DFT results

EAM (force field) predicts that Ti4CoAg in P4/mmm (remark: doubtful: it relaxed to a cell whose proportions differ from the given one's by over 8%) has an atomic volume of 16.6 Å³/atom.

hybrid DFT (HSE06) gives Fr2NaEuCl6 in Fm-3m a computed minimum direct band gap of 2.57 eV.

DFT (r2SCAN) gives MgAg3Ga3 in R-3 a ρλ along the worst axis of 20.0 ×10⁻¹⁶ Ω m².

DFT (r2SCAN) gives ScZrRuGa in P4mm a Zr NQCC (absolute value) of 2.10 MHz, a highest Zr NQR frequency of 0.631 MHz, a Vzz at the Ru nucleus of 2.75 ×10²¹ V/m², an asymmetry parameter of the electric field gradient at Ru of 0.00, a Ru NQCC (absolute value) of 30.6 MHz and a highest Ru NQR frequency of 9.18 MHz.

DFT (r2SCAN) gives TiNi6Sn in P4/mmm a color coordinate L* of 83, an a* of 1, a CIELAB b* (+ yellow, − blue) of 3 and a CIE 1976 a,b chroma of 3.

r2SCAN+rVV10 predicts that glassy Sn0.07Se0.93 (remark: a learned potential made the glass) has a vibrational specific heat (harmonic, T = 100 K) of 0.224 J/(g K), a vibrational specific heat (harmonic, T = 150 K) of 0.260 J/(g K), a vibrational specific heat (harmonic, T = 200 K) of 0.277 J/(g K), a vibrational specific heat (harmonic, T = 250 K) of 0.287 J/(g K), a vibrational specific heat (harmonic, T = 300 K) of 0.292 J/(g K) and a vibrational specific heat (harmonic, T = 400 K) of 0.297 J/(g K).

r2SCAN with HSE06 band edges predicts that MgPd on diamond(111) (remark: this method failed its lab check) has an electron injection barrier of 4.08 eV and a hole injection barrier of 1.22 eV.

r2SCAN+rVV10 gives InSbS in Cm (at 300 K) a phononic part of the thermal conductivity of 4.1 W m-1 K-1, an isotopically pure κph of 4.1 W m-1 K-1, a lattice thermal conductivity at a crystallite size of 100 nm of 2.3 W m-1 K-1, a lattice component of thermal diffusivity of 2.9 mm²/s, a volumetric heat capacity at constant volume of 1.41 MJ/(m³ K) and a heat-capacity-weighted relative anharmonic linewidth (% of phonon frequency) of 1.5.